Simulation summary

Compound; Symmetry; Theory; Result
tetragonal NbSe4; P4/mcc; DFT-r2SCAN; "unscreened Drude plasma energy 2.84 eV; minimum unscreened ħω_p over polarizations 2.19 eV; energy of the lowest plasmon mode 1.17 eV; energy width of the transparent range above the plasmon 0.12 eV; solar absorptivity of the opaque material 61 %; light transmittance τv of a 10 nm layer 37 %"
C10H10CdCl2N2S2; C2/c; r²SCAN+rVV10; cell volume per atom 12 A^3/atom